Calculated properties

formula; space group; case; functional; remark; result
Ge(TeO3)2; P21/c; C on O's site, site 4e at 0.29 0.15 0.99; r²SCAN with HSE06 band edges; -; "number of unpaired electrons (q = +4) 0.00; number of unpaired electrons (q = +2) 0.00; number of unpaired electrons (q = +1) 1; number of unpaired electrons (q = 0) 0.00; number of unpaired electrons (q = -1) 1; number of unpaired electrons (q = -2) 0.00"
cesium hexafluoroantimonate; R3̄; oxygen incorporated on the fluorine sublattice (O_F); r²SCAN with HSE06 band edges; -; "number of unpaired electrons (q = +1) 2; number of unpaired electrons (q = 0) 1; number of unpaired electrons (q = -1) 0.00"
Aurivillius-phase W₂Bi₂O₉; Pbcn; nitrogen incorporated on the oxygen sublattice (N_O), on the 8d position, fractional coordinates 0.09, 0.47, 0.99; r²SCAN with HSE06 band edges; -; "number of unpaired electrons (q = +3) 0.00; number of unpaired electrons (q = +2) 1; number of unpaired electrons (q = +1) 0.00; number of unpaired electrons (q = -1) 0.00"
Ga₄MgO₇; C2/c; gallium monovacancy (V_Ga), Wyck. 8f, x/a = 0.12, y/b = 0.44, z/c = 0.71; r²SCAN with HSE06 band edges; -; "number of unpaired electrons (q = +2) 1; number of unpaired electrons (q = +1) 0.00; number of unpaired electrons (q = 0) 1; number of unpaired electrons (q = -1) 0.00; number of unpaired electrons (q = -2) 1; number of unpaired electrons (q = -3) 0.00"
barium hexafluoroplumbate; R3̄; sulfur incorporated on the fluorine sublattice (S_F); r²SCAN with HSE06 band edges; further charges may be stable; "number of unpaired electrons (q = +3) 0.00; number of unpaired electrons (q = +2) 1; number of unpaired electrons (q = +1) 0.00; number of unpaired electrons (q = 0) 1; number of unpaired electrons (q = -1) 0.00"
yttrium metaborate; Ibam; oxygen monovacancy (V_O), Wyckoff site 16k, x = 0.15, y = 0.4, z = 0.15; r²SCAN with HSE06 band edges; -; "number of unpaired electrons (q = +2) 0.00; number of unpaired electrons (q = 0) 0.00; number of unpaired electrons (q = -1) 1; number of unpaired electrons (q = -2) 0.00"
Al₂GaCu₃Se₆; C2; antisite copper on the gallium sublattice (Cu_Ga); r²SCAN with HSE06 band edges; -; "number of unpaired electrons (q = 0) 2; number of unpaired electrons (q = -1) 1; number of unpaired electrons (q = -2) 0.00"
Sc₂SrF₈; C2/m; sulfur incorporated on the fluorine sublattice (S_F), at (x, y, z) = (0, 0.26, 0), Wyckoff 4g; r²SCAN with HSE06 band edges; further charges may be stable; "number of unpaired electrons (q = +3) 0.00; number of unpaired electrons (q = +1) 0.00; number of unpaired electrons (q = 0) 1; number of unpaired electrons (q = -1) 0.00"
CsNiCl3-type cesium cadmium bromide; -; silver incorporated on the cadmium sublattice (Ag_Cd); r²SCAN+rVV10 with HSE06 band edges; -; "number of unpaired electrons (q = 0) 1; number of unpaired electrons (q = -1) 0.00"
orthorhombic germanium monosulfide; -; germanium monovacancy (V_Ge); r²SCAN+rVV10 with HSE06 band edges; -; "number of unpaired electrons (q = 0) 0.00; number of unpaired electrons (q = -1) 1; number of unpaired electrons (q = -2) 0.00"
bixbyite In2O3; Ia-3; C on O's site; r²SCAN with HSE06 band edges; -; "number of unpaired electrons (q = +4) 0.00; number of unpaired electrons (q = +2) 2; number of unpaired electrons (q = +1) 1"
trigonal selenium; -; fluorine on a lattice site (F_Se); r²SCAN+rVV10 with HSE06 band edges; -; "number of unpaired electrons (q = +1) 0.00; number of unpaired electrons (q = 0) 1; number of unpaired electrons (q = -1) 0.00"
AlInAg₂O₄; P3̄m1; silver monovacancy (V_Ag); r²SCAN with HSE06 band edges; further charges may be stable; "number of unpaired electrons (q = 0) 1; number of unpaired electrons (q = -1) 0.00"
Bi₆HfO₁₆P₂; C2; hafnium self-interstitial (Hfᵢ); r²SCAN with HSE06 band edges; further charges may be stable; "number of unpaired electrons (q = +5) 1; number of unpaired electrons (q = +4) 0.00; number of unpaired electrons (q = +2) 0.00; number of unpaired electrons (q = +1) 1; number of unpaired electrons (q = 0) 0.00"
Al₂GaAs₃; Cc; antisite arsenic on the gallium sublattice (As_Ga); r²SCAN with HSE06 band edges; -; "number of unpaired electrons (q = +2) 0.00; number of unpaired electrons (q = +1) 1; number of unpaired electrons (q = 0) 0.00; number of unpaired electrons (q = -1) 1"
aluminum tantalate; C2/m; chlorine incorporated on the oxygen sublattice (Cl_O), atomic position 4i: 0.14, 0, 0.03; r²SCAN with HSE06 band edges; further charges may be stable; "number of unpaired electrons (q = +1) 0.00; number of unpaired electrons (q = 0) 1"
SrLi₂GeS₄; I4̄2m; europium incorporated on the strontium sublattice (Eu_Sr); r²SCAN with HSE06 band edges; -; "number of unpaired electrons (q = +1) 6; number of unpaired electrons (q = 0) 7"
NiBaO₂; Cmcm; manganese incorporated on the nickel sublattice (Mn_Ni); r²SCAN with HSE06 band edges; -; "number of unpaired electrons (q = +1) 4; number of unpaired electrons (q = 0) 5; number of unpaired electrons (q = -1) 4"
fergusonite holmium tantalate; C2/c; fluorine incorporated on the oxygen sublattice (F_O), Wyck. 8f, x/a = 0.16, y/b = 0.29, z/c = 0.66; r²SCAN with HSE06 band edges; -; "number of unpaired electrons (q = +1) 0.00; number of unpaired electrons (q = 0) 1; number of unpaired electrons (q = -1) 0.00"
SrSbS2F; P-1; Sb on Sr's site, site 2i at 0.23 0.48 0.11; r²SCAN+rVV10 with HSE06 band edges; -; "number of unpaired electrons (q = +1) 0.00; number of unpaired electrons (q = 0) 1; number of unpaired electrons (q = -1) 0.00"
BiScO4; Cmmm; Sc on Bi's site; r²SCAN with HSE06 band edges; -; "number of unpaired electrons (q = +2) 2; number of unpaired electrons (q = 0) 0.00; number of unpaired electrons (q = -1) 1; number of unpaired electrons (q = -2) 0.00"
ScAlN2; Pmc21; Fe on Sc's site; r²SCAN with HSE06 band edges; -; "number of unpaired electrons (q = +3) 2; number of unpaired electrons (q = +2) 3; number of unpaired electrons (q = +1) 4; number of unpaired electrons (q = 0) 5; number of unpaired electrons (q = -1) 4; number of unpaired electrons (q = -2) 3"
Te₃SeO₈; P1̄; selenium monovacancy (V_Se); r²SCAN+rVV10 with HSE06 band edges; "further charges may be stable; From another starting structure this defect rearranged the whole cell, so a lower form exists, its energies are upper limits, and its levels may be wrong"; "number of unpaired electrons (q = +1) 1; number of unpaired electrons (q = 0) 2; number of unpaired electrons (q = -2) 0.00; number of unpaired electrons (q = -4) 0.00"
InLi₄AsO₆; C2; molybdenum incorporated on the arsenic sublattice (Mo_As); r²SCAN with HSE06 band edges; further charges may be stable; "number of unpaired electrons (q = +1) 0.00; number of unpaired electrons (q = 0) 1; number of unpaired electrons (q = -1) 2"